Compound & Space group & System & Method & 4ph scattering rate Γ$_{4ph}$ normalised by the total rate for heat-carrying modes at 300 K (BTE with r2SCAN force constants) [%] \\
\hline
Zn$_{3}$As$_{2}$Se$_{6}$ & I-43m & temperature: 300 & r²SCAN & 8.0 \\